r²SCAN gives Cu3ReBr2F6 (C2/m) an E_above_hull of 46 meV/atom, a cohesion energy of 3.75 eV per atom, a Fermi-level density of states of 0.35 per eV per atom, a band value of the electronic specific heat coefficient of 10.0 mJ/(mol K²), a ρ of 5.13 g/cm3 and a ΔE_f with SOC of -1.482 eV per atom.
r²SCAN predicts that La11Mg9Pd4 (Cmmm) has an E_above_hull of 1 meV/atom, a cohesion energy of 3.51 eV per atom, a Fermi-level density of states of 0.83 per eV per atom, a band value of the electronic specific heat coefficient of 46.8 mJ/(mol K²) and a ρ of 5.21 g/cm3.